Simulation summary

Task: estimate the r2SCAN+rVV10 result for hexagonal WN(0001) on paraelectric BaAl₂O₄(0001) (remark: this method failed a lab check: work of separation).
Answer: interfacial work of separation 2.55 J m⁻²

Q: What does r2SCAN+rVV10 give for cubic Rb₂Te(111) on trigonal SrMg₂N₂(0001)?
A: The interfacial work of separation is 0.301 J m⁻², the minimum interfacial distance is 3.08 Å and the interface dipole barrier is -1.49 eV.

Q: What does r2SCAN+rVV10 give for cation-ordered rock-salt Li₃NbO₄(110) on half-Heusler NbFeSb(110)?
A: The interfacial work of separation is 0.887 J m⁻², the minimum interfacial distance is 2.02 Å and the interface dipole barrier is -1.06 eV.

Q: What does r2SCAN+rVV10 give for tetragonal Ba₂PbO₄(001) on cubic PbS(100)?
A: The interfacial work of separation is 0.955 J m⁻², the minimum interfacial distance is 2.62 Å and the interface dipole barrier is -1.98 eV.